DFT results

Task: estimate the r2SCAN with HSE06 band edges result for N at the Se position (NSe) in OsSbSe (space group P2_1/c) (growth conditions giving the lowest defect formation energy) (remark: further charges may be stable).
Answer: defect formation energy at mid-gap 3.74 eV